Computed values

PBEsol+DMFT at 600 K with a fixed double counting gives Ru5ZnSi4 (space group R-3m) (double counting: fixed, bands: pbesol, kelvin: 600) a magnetic-ion contribution to the states at the poorer edge of the DMFT gap (0 if there is no gap or a wide band sets it) of 0.00 %.